First-principles data

1. hexagonal Ti$_{3}$AsN$_{2}$ (space group P6$_{3}$/mmc): DFT (r2SCAN) reflectivity (450 nm) 61 %, reflectivity (550 nm) 62 %, reflectivity (633 nm) 68 %, reflectivity (650 nm) 69 %
2. Ca2YCu2Al7 (space group R-3m): DFT (r2SCAN) reflectivity (450 nm) 61 %, reflectivity (550 nm) 58 %, reflectivity (633 nm) 58 %, reflectivity (650 nm) 58 %
3. orthorhombic Mo$_{2}$Ti$_{4}$Si$_{5}$ (space group Ibam): DFT (r2SCAN) reflectivity (450 nm) 49 %, reflectivity (550 nm) 50 %, reflectivity (633 nm) 49 %, reflectivity (650 nm) 49 %
4. orthorhombic SnAu$_{10}$Ba (space group Pmmm): DFT (r2SCAN) reflectivity (450 nm) 50 %, reflectivity (550 nm) 56 %, reflectivity (633 nm) 63 %, reflectivity (650 nm) 64 %
5. Sc2In (space group P63/mmc): DFT (r2SCAN) reflectivity (450 nm) 43 %, reflectivity (550 nm) 47 %, reflectivity (633 nm) 49 %, reflectivity (650 nm) 50 %
6. orthorhombic Zn$_{4}$Ag (space group Immm): DFT (r2SCAN) reflectivity (450 nm) 77 %, reflectivity (550 nm) 82 %, reflectivity (633 nm) 84 %, reflectivity (650 nm) 84 %
7. orthorhombic CuNi$_{2}$ (space group Immm): DFT (r2SCAN) reflectivity (450 nm) 62 %, reflectivity (550 nm) 66 %, reflectivity (633 nm) 70 %, reflectivity (650 nm) 70 %
8. orthorhombic PtLa$_{3}$N (space group Pnma): DFT (r2SCAN) reflectivity (450 nm) 27 %, reflectivity (550 nm) 45 %, reflectivity (633 nm) 51 %, reflectivity (650 nm) 52 %
9. Mg6AuAl2 (space group P-62m): DFT (r2SCAN) reflectivity (450 nm) 82 %, reflectivity (550 nm) 80 %, reflectivity (633 nm) 80 %, reflectivity (650 nm) 81 %
10. tetragonal SnNi$_{7}$Sb$_{2}$ (space group I4/mmm): DFT (r2SCAN) reflectivity (450 nm) 47 %, reflectivity (550 nm) 58 %, reflectivity (633 nm) 66 %, reflectivity (650 nm) 67 %
11. Mg8Ag6In (space group R-3): DFT (r2SCAN) reflectivity (450 nm) 64 %, reflectivity (550 nm) 63 %, reflectivity (633 nm) 69 %, reflectivity (650 nm) 71 %
12. BaCaRu2Si2 (space group P4mm): DFT (r2SCAN) reflectivity (450 nm) 38 %, reflectivity (550 nm) 39 %, reflectivity (633 nm) 37 %, reflectivity (650 nm) 36 %
13. cubic Nb$_{3}$SrBa$_{4}$O$_{12}$ (space group Im-3m): DFT (r2SCAN) reflectivity (450 nm) 14 %, reflectivity (550 nm) 13 %, reflectivity (633 nm) 11 %, reflectivity (650 nm) 10 %
14. LaSc2Ag2In2 (space group R-3m): DFT (r2SCAN) reflectivity (450 nm) 47 %, reflectivity (550 nm) 51 %, reflectivity (633 nm) 51 %, reflectivity (650 nm) 51 %
15. tetragonal RuFe$_{2}$Ta$_{3}$ (space group P4/mmm): DFT (r2SCAN) reflectivity (450 nm) 52 %, reflectivity (550 nm) 54 %, reflectivity (633 nm) 55 %, reflectivity (650 nm) 55 %
16. tetragonal AlCuZr$_{2}$ (space group P4/mmm): DFT (r2SCAN) reflectivity (450 nm) 49 %, reflectivity (550 nm) 52 %, reflectivity (633 nm) 60 %, reflectivity (650 nm) 61 %
17. orthorhombic AlPt$_{3}$Mg$_{2}$ (space group Cmmm): DFT (r2SCAN) reflectivity (450 nm) 55 %, reflectivity (550 nm) 54 %, reflectivity (633 nm) 60 %, reflectivity (650 nm) 61 %
18. Sc8CoGa3 (space group P63mc): DFT (r2SCAN) reflectivity (450 nm) 51 %, reflectivity (550 nm) 52 %, reflectivity (633 nm) 52 %, reflectivity (650 nm) 52 %
19. tetragonal ScCa$_{3}$Se$_{4}$ (space group P4/mmm): DFT (r2SCAN) reflectivity (450 nm) 18 %, reflectivity (550 nm) 13 %, reflectivity (633 nm) 8 %, reflectivity (650 nm) 8 %
20. Pd5Sn7 (space group I4mm): DFT (r2SCAN) reflectivity (450 nm) 59 %, reflectivity (550 nm) 63 %, reflectivity (633 nm) 65 %, reflectivity (650 nm) 65 %
21. monoclinic Zn$_{2}$Cu$_{2}$Sc (space group P2$_{1}$/m): DFT (r2SCAN) reflectivity (450 nm) 51 %, reflectivity (550 nm) 56 %, reflectivity (633 nm) 58 %, reflectivity (650 nm) 59 %
22. Pd2CuGe (space group Cmcm): DFT (r2SCAN) reflectivity (450 nm) 49 %, reflectivity (550 nm) 54 %, reflectivity (633 nm) 55 %, reflectivity (650 nm) 55 %
23. orthorhombic Cu$_{2}$RhSc$_{6}$ (space group Immm): DFT (r2SCAN) reflectivity (450 nm) 47 %, reflectivity (550 nm) 57 %, reflectivity (633 nm) 57 %, reflectivity (650 nm) 57 %
24. tetragonal Sn$_{3}$ZnRh$_{4}$Ca$_{2}$ (space group P-4m2): DFT (r2SCAN) reflectivity (450 nm) 52 %, reflectivity (550 nm) 58 %, reflectivity (633 nm) 60 %, reflectivity (650 nm) 61 %
25. BaAg9Zn3 (space group C2/m): DFT (r2SCAN) reflectivity (450 nm) 73 %, reflectivity (550 nm) 78 %, reflectivity (633 nm) 80 %, reflectivity (650 nm) 80 %
26. tetragonal Ag$_{3}$Mg$_{2}$Sc (space group P4/mmm): DFT (r2SCAN) reflectivity (450 nm) 51 %, reflectivity (550 nm) 63 %, reflectivity (633 nm) 66 %, reflectivity (650 nm) 67 %
27. CaInBi (space group Cmcm): r2SCAN+rVV10 reflectivity (450 nm) 56 %, reflectivity (550 nm) 51 %, reflectivity (633 nm) 45 %, reflectivity (650 nm) 45 %
28. monoclinic Cu$_{2}$Pt$_{5}$ (space group C2/c): DFT (r2SCAN) reflectivity (450 nm) 63 %, reflectivity (550 nm) 67 %, reflectivity (633 nm) 70 %, reflectivity (650 nm) 71 %
29. cubic AlRhCoZr (space group F-43m): DFT (r2SCAN) reflectivity (450 nm) 47 %, reflectivity (550 nm) 48 %, reflectivity (633 nm) 45 %, reflectivity (650 nm) 45 %
30. tetragonal IrRhZrY (space group P4mm): DFT (r2SCAN) reflectivity (450 nm) 39 %, reflectivity (550 nm) 45 %, reflectivity (633 nm) 49 %, reflectivity (650 nm) 50 %
31. orthorhombic Sn$_{4}$AuSr (space group Cmcm): DFT (r2SCAN) reflectivity (450 nm) 65 %, reflectivity (550 nm) 67 %, reflectivity (633 nm) 67 %, reflectivity (650 nm) 66 %
32. AcAuGa6 (space group P4/mmm): DFT (r2SCAN) reflectivity (450 nm) 61 %, reflectivity (550 nm) 59 %, reflectivity (633 nm) 58 %, reflectivity (650 nm) 57 %